Computed values

AgHg(CO3)2 (space group No. 15); DFT-r2SCAN; energy separation to the next valence band of the same spin 0.00 eV
ZnMo2O4 (space group No. 2); r2SCAN+U; energy separation to the next valence band of the same spin 0.05 eV